Simulation summary

PET-OMAD-S (machine-learned potential) predicts that Nb2Mo4IrGa in Pm has a lowest ω_opt(Γ) (< 0 if imaginary) of 100.7 cm-1.
HSE06 predicts that BaMgO2 in P3121 has a calculated band gap of 4.74 eV.